Calculated properties

r2SCAN with HSE06's shift gives amorphous Ta25.1Ga2.4Zr2.1O70.5 (remark: a learned potential made the glass) a calculated optical gap E_opt from Tauc extrapolation of 4.694 eV and a refractive index at 633 nm of 2.077.